r²SCAN predicts that a neutral selenium-on-tin antisite defect (SeSn) in a sheet of TaSn2Se6 (27-atom host supercell) has an out-of-plane distance between the outermost atoms of 3.309 Å, a mean outward NN displacement Δr around the defect of -0.057 Å and a largest host-atom relaxation distance of 0.177 Å.